Calculated properties

* SnIn$_{2}$BiSe$_{4}$ (P2/m, No. 10): r2SCAN+rVV10 average Bader charge of Bi 1.00 e, average Bader charge of In 0.79 e, average Bader charge of Sn 0.91 e, average Bader charge of Se -0.87 e
* ilmenite NaSbO3 (R-3): r2SCAN meta-GGA bulk modulus 85 GPa
* CoIr2 (P-3m1): r2SCAN meta-GGA site magnetic moment (max.) 2.00 μB, μ_0M_s 0.00 T, absolute value of the spin polarization at E$_{F}$ 0.00 %, FM stabilisation energy against the most favourable competing order -25 meV per magnetic atom
* Ga$_{2}$Sc$_{8}$Si (C2/m, No. 12): r2SCAN meta-GGA number of electrons in occupied 3d states per Sc atom 1.9, barycentre of the filled part of the Sc 3d band referenced to the Fermi energy -1.25 eV, number of electrons in occupied 4s states per Ga atom 1.3, barycentre of the filled part of the Ga 4s band referenced to the Fermi energy -6.58 eV, number of electrons in occupied 4p states per Ga atom 2.9, barycentre of the filled part of the Ga 4p band referenced to the Fermi energy -2.00 eV
* ScSrBaSbO$_{6}$ (Cm, No. 8): HLE16 calculated minimum direct band gap 3.237 eV
* Bi$_{2}$Sr$_{2}$Ba$_{2}$Se (I4/mmm, No. 139): r2SCAN+rVV10 (remark: has imaginary modes) wavenumber of the most imaginary phonon mode -44 cm⁻¹, max. phonon frequency 266 cm⁻¹, highest LO phonon frequency at Γ 266 cm⁻¹
* Fd-3m Ti2C(100) on Pm-3m CuAu3(100): r2SCAN+rVV10 interfacial work of separation 3.33 J m-2, closest atomic contact across the interface 1.93 Å, contact potential -1.20 eV
* GaCd$_{2}$NaS$_{4}$ (I-42m, No. 121): GGA-PBEsol elastic constant C$_{33}$ 49.00 GPa, elastic constant C$_{44}$ 24.28 GPa, Hill-averaged Poisson ratio 0.363, longitudinal wave velocity of the polycrystalline aggregate 4.255 km/s, isotropic aggregate V$_{S}$ 1.976 km/s, Θ$_{D}$ (elastic) 230.3 K
* CmTiO3 (Pnma): r2SCAN meta-GGA density 9.48 g/cc, energy relative to competing phases -18 meV/atom, atomization energy per atom 6.80 eV atom⁻¹, N(E$_{F}$) 0.07 per eV per atom
* Cu$_{2}$Sr$_{2}$O$_{5}$ (Ima2, No. 46): r2SCAN meta-GGA bulk modulus 107 GPa
* NiPt$_{5}$Fe$_{4}$ (P4/mmm, No. 123), pressure: 1.5 GPa: GGA-PBEsol density of electronic states g(E) within roughly 0.2 eV on either side of the Fermi level 0.887 states/eV per atom, electron spin polarization in an energy window around E$_{F}$ -27.88 %, max. atomic spin moment m$_{s}$ 2.838 μB
* BiNiO$_{3}$ (bismuth nickelate) (P-1, No. 2): r2SCAN+U formation energy from the elements -1.19 eV atom⁻¹